Computed values

Within r²SCAN, Mn16Ge3SbTe8 in Cm is found to have a volume of the unit cell of 1421 Å³ and a number of formula units Z of 2.
Hg2Mg2SSe3 in P3m1 was studied in r²SCAN, where its cell volume V equals 215.8 Å³ and its number of formula units Z equals 1.
Al2 In3 Sb5 in #160 was studied in r²SCAN, where its unit cell volume (hexagonal axes) equals 984.9 Å³ and its number of atoms in the cell equals 30.
Within AM05, Fe2 Sn1 V1 in #225 is found to have a conventional cell volume (16 atoms) of 206.9 Å³ and a volume per atom of 12.93 Å³.
Al4 P1 Sb3 in #115 was studied in GGA-PBEsol, where its conventional cell volume equals 214.9 Å³ and its number of formula units Z equals 1.
Within r²SCAN+rVV10, Hf3 Na2 Te6 in #12 is found to have a unit-cell volume of 641.5 Å³ and a number of atoms in the cell of 22.
Na1 O6 Sb1 Te1 in #74 was studied in r²SCAN, where its unit cell volume equals 524.9 Å³ and its number of formula units Z equals 4.
η-Hf3N2 in R-3m was studied in DFT-LDA, where its volume of the conventional unit cell (hexagonal axes, Z = 3) equals 199.2 Å³ and its volume per atom equals 13.28 Å³.
Within r²SCAN, O12 Pu3 Rb5 in #189 is found to have a unit cell volume of 376.6 Å³ and a number of formula units Z of 1.
Within GGA-PBEsol, beta-diantimony tetroxide in #15 is found to have a conventional cell volume (24 atoms) of 306.2 Å³ and a volume per atom of 12.76 Å³.
Al6 As1 N3 P2 in #156 was studied in DFT-LDA, where its cell volume equals 178.6 Å³ and its number of atoms in the cell equals 12.
D023 hafnium trialuminide was studied in PET-MAD-S 1.6 (machine-learned potential), where its unit cell volume (Z = 4) equals 269.6 Å³ and its volume per atom equals 16.85 Å³.
C2 Hf3 P2 Zr3 in #8 was studied in PET-OMAD-S (machine-learned potential), where its volume of the conventional unit cell equals 317.2 Å³ and its number of formula units Z equals 2.
Within SG4, niobium disilicide (NbSi₂) in #63 is found to have a unit-cell volume (12 atoms) of 176.0 Å³ and a volume per atom of 14.67 Å³.
Cu3 Mn4 S8 in #8 was studied in r²SCAN, where its cell volume (30 atoms) equals 531.6 Å³.
bismuth thiophosphate (BiPS₄) in #73 was studied in r²SCAN+D4, where its unit cell volume (Z = 16) equals 2303 Å³.
Within PET-OMat-S (machine-learned potential), orthorhombic terbium cobaltite is found to have a volume of the unit cell of 211.6 Å³ and a number of formula units Z of 4.
Mo4 Ta1 W1 in #164 was studied in GGA-PBEsol, where its unit cell volume (6 atoms) equals 94.30 Å³.
Within MACE-MPA-0 (machine-learned potential), CdZn3Se2Te2 in Cm is found to have a volume of the conventional unit cell of 452.4 Å³ and a number of formula units Z of 2.
Li1 Na1 O4 Si1 Sr1 in #82 was studied in r²SCAN+D4, where its cell volume V (16 atoms) equals 189.2 Å³.
Within r²SCAN+rVV10, Au4 O6 S2 Se6 in #2 is found to have a cell volume (36 atoms) of 748.4 Å³ and a volume per atom of 20.79 Å³.
Within r²SCAN, Ba3 La1 Nb3 O12 in #160 is found to have a cell volume (hexagonal axes) of 792.9 Å³ and a number of formula units Z of 3.
Ga1 Mg1 O4 Sc1 in #160 was studied in r²SCAN, where its conventional cell volume (hexagonal axes) equals 237.0 Å³ and its number of formula units Z equals 3.
Within r²SCAN, O5 Ti1 Zr4 in #12 is found to have a unit cell volume (20 atoms) of 262.3 Å³ and a volume per atom of 13.12 Å³.